Calculated properties

compound  symmetry  method  result
Ba2Co2Ge2N  P-1, triclinic  r²SCAN  single-crystal elastic constant C24 6.7 GPa; single-crystal elastic constant C25 2.6 GPa; single-crystal elastic constant C26 -9.6 GPa; single-crystal elastic constant C34 4.3 GPa; single-crystal elastic constant C35 0.4 GPa; single-crystal elastic constant C36 5.1 GPa
Ba3Si5  Cmcm, orthorhombic  r²SCAN  single-crystal elastic constant C11 75.3 GPa; single-crystal elastic constant C12 24.0 GPa; single-crystal elastic constant C13 23.1 GPa; single-crystal elastic constant C22 67.6 GPa; single-crystal elastic constant C23 22.2 GPa; single-crystal elastic constant C33 92.6 GPa
ScPtAlSi  C2/m, monoclinic  r²SCAN  single-crystal elastic constant C11 270 GPa; single-crystal elastic constant C12 90.2 GPa; single-crystal elastic constant C13 81.9 GPa; single-crystal elastic constant C22 257 GPa; single-crystal elastic constant C23 119 GPa; single-crystal elastic constant C33 200 GPa
CuTe2I  P21/c, monoclinic  r²SCAN+rVV10  single-crystal elastic constant C46 0.5 GPa